r²SCAN+rVV10 with HSE06 band edges run on Hg2As3Br (C2/c), Cl on Br's site, in the growth that favours it most finished: ΔEf(q = 0) with the Fermi energy at the VBM = 0.04 eV
r²SCAN with HSE06 band edges run on Cd3MgO4 (Pmmm), native O interstitial (O_i), in the growth limit that most favours this defect (remark: further charges may be stable) finished: ΔEf(q = 0) with the Fermi energy at the VBM = 2.18 eV, ΔEf(q = -1) with the Fermi energy at the VBM = 4.29 eV
r²SCAN with HSE06 band edges run on rock-salt MgO, Cr interstitial (Cr_i), in the growth limit that most favours this defect finished: ΔEf(q = +3) with the Fermi energy at the VBM = -1.12 eV, ΔEf(q = +2) with the Fermi energy at the VBM = 1.95 eV, ΔEf(q = +1) with the Fermi energy at the VBM = 5.69 eV, ΔEf(q = 0) with the Fermi energy at the VBM = 11.44 eV, ΔEf(q = -1) with the Fermi energy at the VBM = 18.44 eV
r²SCAN with HSE06 band edges run on As2O5 (P4_12_12), substitutional S on the O site (S_O), Wyckoff site 8b, x = 0.02, y = 0.76, z = 0.67, at equilibrium with the host's decomposition phases finished: ΔEf(q = +1) with the Fermi energy at the VBM = 2.61 eV, ΔEf(q = 0) with the Fermi energy at the VBM = 3.89 eV
r²SCAN with HSE06 band edges run on SrSeO4 (P21/c), F on O's site, site 4e at 0.33 0.61 0.02, in equilibrium with the phases into which the crystal would decompose finished: ΔEf(q = +1) with the Fermi energy at the VBM = -1.24 eV, ΔEf(q = 0) with the Fermi energy at the VBM = 1.07 eV, ΔEf(q = -1) with the Fermi energy at the VBM = 4.42 eV
r²SCAN with HSE06 band edges run on AsF6K (R-3m), substitutional Si on the As site (Si_As), in the growth limit that most favours this defect (remark: further charges may be stable) finished: ΔEf(q = 0) with the Fermi energy at the VBM = 0.08 eV, ΔEf(q = -1) with the Fermi energy at the VBM = 4.04 eV
r²SCAN with HSE06 band edges run on La3AlO6 (Cmc21), Fe on Al's site, in the growth that favours it most (remark: further charges may be stable; Its formation energy is below zero at every Fermi level, so either the crystal takes up this defect in bulk, or a competing phase that would limit it isn't listed) finished: ΔEf(q = -1) with the Fermi energy at the VBM = 3.83 eV, ΔEf(q = -2) with the Fermi energy at the VBM = 8.52 eV
r²SCAN+rVV10 with HSE06 band edges run on AlCuHg2Se4 (I-4), vacancy on the Cu sublattice (V_Cu), in the growth limit that most favours this defect finished: ΔEf(q = 0) with the Fermi energy at the VBM = 0.64 eV, ΔEf(q = -1) with the Fermi energy at the VBM = 0.67 eV
r²SCAN with HSE06 band edges run on BaSr3O4 (Cmmm), K on Ba's site, in the growth that favours it most (remark: further charges may be stable) finished: ΔEf(q = -1) with the Fermi energy at the VBM = 1.26 eV
r²SCAN+rVV10 with HSE06 band edges run on S2Sc2Te (Immm), substitutional Mg on the Sc site (Mg_Sc), in the growth limit that most favours this defect (remark: further charges may be stable) finished: ΔEf(q = 0) with the Fermi energy at the VBM = 1.26 eV, ΔEf(q = -1) with the Fermi energy at the VBM = 1.31 eV
r²SCAN+rVV10 with HSE06 band edges run on AuK2P (Cmcm), substitutional S on the P site (S_P), in the growth limit that most favours this defect finished: ΔEf(q = +1) with the Fermi energy at the VBM = 0.10 eV, ΔEf(q = 0) with the Fermi energy at the VBM = 1.55 eV, ΔEf(q = -1) with the Fermi energy at the VBM = 3.20 eV
r²SCAN with HSE06 band edges run on NZP-type O12P3RbZr2, substitutional Ta on the Zr site (Ta_Zr), in the growth limit that most favours this defect finished: ΔEf(q = +1) with the Fermi energy at the VBM = -3.59 eV, ΔEf(q = -1) with the Fermi energy at the VBM = 6.95 eV
r²SCAN+rVV10 with HSE06 band edges run on GeSSe (P2_1/c), substitutional F on the Se site (F_Se), in the growth limit that most favours this defect finished: ΔEf(q = +1) with the Fermi energy at the VBM = 0.08 eV, ΔEf(q = 0) with the Fermi energy at the VBM = 1.23 eV, ΔEf(q = -1) with the Fermi energy at the VBM = 2.58 eV
r²SCAN+rVV10 with HSE06 band edges run on Be2Cl6Te7 (Pnnm), substitutional Se on the Cl site (Se_Cl), 8h site at (0.14, 0.15, 0.15), in equilibrium with the host's decomposition products finished: ΔEf(q = +1) with the Fermi energy at the VBM = 0.76 eV, ΔEf(q = 0) with the Fermi energy at the VBM = 1.18 eV, ΔEf(q = -1) with the Fermi energy at the VBM = 1.71 eV
r²SCAN+rVV10 with HSE06 band edges run on Al4P6S18 (C2), vacancy on the Al sublattice (V_Al), Wyckoff 2a (0, 0.35, 0), at the chemical potential limit that most favors the defect finished: ΔEf(q = -2) with the Fermi energy at the VBM = 3.95 eV, ΔEf(q = -3) with the Fermi energy at the VBM = 5.44 eV
r²SCAN+rVV10 with HSE06 band edges run on Ca3In2As4 (Pnnm), As vacancy, site 4g at 0.26 0.57 0, in the growth that favours it most finished: ΔEf(q = +1) with the Fermi energy at the VBM = 1.04 eV, ΔEf(q = 0) with the Fermi energy at the VBM = 1.41 eV, ΔEf(q = -1) with the Fermi energy at the VBM = 1.96 eV
r²SCAN with HSE06 band edges run on As2PtSi3 (P1), vacancy on the Pt sublattice (V_Pt), Wyckoff 1a (0, 0, 0), at the chemical potential limit that most favors the defect finished: ΔEf(q = +2) with the Fermi energy at the VBM = 3.27 eV, ΔEf(q = +1) with the Fermi energy at the VBM = 3.42 eV, ΔEf(q = 0) with the Fermi energy at the VBM = 3.08 eV, ΔEf(q = -1) with the Fermi energy at the VBM = 3.59 eV, ΔEf(q = -2) with the Fermi energy at the VBM = 4.49 eV
r²SCAN with HSE06 band edges run on InO3Sc (R-3), substitutional Zr on the Sc site (Zr_Sc), in the growth limit that most favours this defect (remark: further charges may be stable) finished: ΔEf(q = +1) with the Fermi energy at the VBM = -3.19 eV, ΔEf(q = -1) with the Fermi energy at the VBM = 6.66 eV
r²SCAN with HSE06 band edges run on N6Sc5Y (C2/m), vacancy on the Y sublattice (V_Y), in the growth limit that most favours this defect finished: ΔEf(q = +3) with the Fermi energy at the VBM = 5.36 eV, ΔEf(q = +2) with the Fermi energy at the VBM = 5.93 eV, ΔEf(q = +1) with the Fermi energy at the VBM = 6.75 eV, ΔEf(q = -3) with the Fermi energy at the VBM = 6.76 eV
r²SCAN with HSE06 band edges run on KSi2P3 (C2/c), O on P's site, site 8f at 0.17 0.06 0.94, in the growth that favours it most finished: ΔEf(q = +1) with the Fermi energy at the VBM = 0.34 eV, ΔEf(q = 0) with the Fermi energy at the VBM = 1.98 eV, ΔEf(q = -1) with the Fermi energy at the VBM = 4.13 eV
r²SCAN+rVV10 with HSE06 band edges run on S3SnZr (Pnma), vacancy on the Zr sublattice (V_Zr), in the growth limit that most favours this defect (remark: further charges may be stable) finished: ΔEf(q = +2) with the Fermi energy at the VBM = 2.56 eV, ΔEf(q = +1) with the Fermi energy at the VBM = 3.05 eV, ΔEf(q = 0) with the Fermi energy at the VBM = 2.92 eV, ΔEf(q = -1) with the Fermi energy at the VBM = 4.11 eV, ΔEf(q = -2) with the Fermi energy at the VBM = 4.11 eV, ΔEf(q = -4) with the Fermi energy at the VBM = 5.91 eV
r²SCAN with HSE06 band edges run on O6RhSbSr2 (P2_1/c), H interstitial (H_i), in the growth limit that most favours this defect finished: ΔEf(q = +1) with the Fermi energy at the VBM = 0.04 eV, ΔEf(q = 0) with the Fermi energy at the VBM = 1.97 eV
r²SCAN with HSE06 band edges run on C2CaN2S2 (C2/c), S antisite on the N site (S_N), Δμ from equilibrium with the host's decomposition products finished: ΔEf(q = +1) with the Fermi energy at the VBM = -0.01 eV, ΔEf(q = 0) with the Fermi energy at the VBM = 2.24 eV, ΔEf(q = -1) with the Fermi energy at the VBM = 4.72 eV, ΔEf(q = -2) with the Fermi energy at the VBM = 7.92 eV, ΔEf(q = -3) with the Fermi energy at the VBM = 12.45 eV
r²SCAN+rVV10 with HSE06 band edges run on Cd4SeTe3 (Pmm2), native Se interstitial (Se_i), in the growth limit that most favours this defect finished: ΔEf(q = +2) with the Fermi energy at the VBM = 1.41 eV, ΔEf(q = +1) with the Fermi energy at the VBM = 1.40 eV, ΔEf(q = 0) with the Fermi energy at the VBM = 1.43 eV, ΔEf(q = -1) with the Fermi energy at the VBM = 3.67 eV, ΔEf(q = -2) with the Fermi energy at the VBM = 4.96 eV